Computed values

* triclinic Cu2V3BiO8 (space group P-1): PBE+U (remark: another spin order may be lower) total magnetic moment per formula unit 3.00 μB
* tetragonal In4SbSe3 (space group I4/mmm): r²SCAN+rVV10 total magnetic moment per formula unit 0.00 μB
* ZrTi2CdC2 (space group P63/mmc): DFT-r2SCAN total magnetic moment per formula unit 0.00 μB
* monoclinic Cs6LiGa4NbS12 (space group C2): DFT-r2SCAN total magnetic moment per formula unit 0.00 μB
* tetragonal UPt2Ge2 (space group I4/mmm): DFT-PBEsol total magnetic moment per formula unit 0.00 μB
* triclinic Ba5Mn2O7 (space group P-1): r²SCAN+U total magnetic moment per formula unit 0.00 μB
* orthorhombic Lu2CI2 (space group Ibam): r²SCAN+rVV10 total magnetic moment per formula unit 0.00 μB
* triclinic PbHgMoO5 (space group P-1): DFT-r2SCAN total magnetic moment per formula unit 0.00 μB
* orthorhombic MoNi14Pt (space group Amm2): DFT-r2SCAN total magnetic moment per formula unit 8.66 μB
* Mn2V2O7 (space group P-31m): r²SCAN+U total magnetic moment per formula unit 0.00 μB
* KBaCu2Te4 (space group I4mm): DFT-r2SCAN total magnetic moment per formula unit 0.00 μB
* tetragonal SmCu2Ge2 (space group I4/mmm): DFT-HSE06 (remark: not the ground state) total magnetic moment per formula unit 5.88 μB
* orthorhombic GdCo3Ni2 (space group Cmmm): WC (remark: not the ground state) total magnetic moment per formula unit 11.78 μB
* tetragonal TaFe2Ru (space group P4mm): DFT-r2SCAN total magnetic moment per formula unit 4.95 μB
* orthorhombic FeIr3 (space group Cmmm): DFT-r2SCAN total magnetic moment per formula unit 0.00 μB
* K2SnO2 (space group Pbcn): r²SCAN+rVV10 total magnetic moment per formula unit 0.00 μB
* monoclinic BaMn(AsO4)2 (space group C2/m): r²SCAN+U total magnetic moment per formula unit 0.00 μB
* Ca2Ag2Pb (space group Immm): DFT-r2SCAN total magnetic moment per formula unit 0.00 μB
* orthorhombic silicon disulfide: r²SCAN+D3 total magnetic moment per formula unit 0.00 μB
* trigonal PbBiAlTe4 (space group P-3m1): r²SCAN+rVV10 total magnetic moment per formula unit 0.00 μB
* monoclinic KSmZrO4 (space group Pc): r²SCAN+rVV10 (remark: 4f moments left out) total magnetic moment per formula unit 0.00 μB
* cubic NbFe3Te4 (space group P-43m): DFT-PBEsol (remark: another spin order may be lower) total magnetic moment per formula unit 8.91 μB
* beta-BaZn2P2: HSEsol total magnetic moment per formula unit 0.00 μB
* anhydrite (CaSO4) (space group Cmcm): r²SCAN+rVV10 total magnetic moment per formula unit 0.00 μB
* monoclinic MnGeBr4 (space group C2/m): r²SCAN+U+rVV10 total magnetic moment per formula unit 0.00 μB
* cubic Cu3Ga (space group Pm-3m): DFT-r2SCAN total magnetic moment per formula unit 0.00 μB
* rhombohedral CoGaAl2O6 (space group R3): DFT-r2SCAN total magnetic moment per formula unit 0.00 μB
* MnNi5Se (space group P4/mmm): DFT-r2SCAN total magnetic moment per formula unit 0.00 μB
* Fe5Ni2 (space group C2/m): DFT (LDA) total magnetic moment per formula unit 13.58 μB
* LuF3 (space group P-3c1): DFT-r2SCAN total magnetic moment per formula unit 0.00 μB
* monoclinic MgFe2O3 (space group C2/m): DFT-PBEsol (remark: another spin order may be lower) total magnetic moment per formula unit 8.00 μB
* Ga4O5 (space group Cm): DFT-r2SCAN total magnetic moment per formula unit 0.00 μB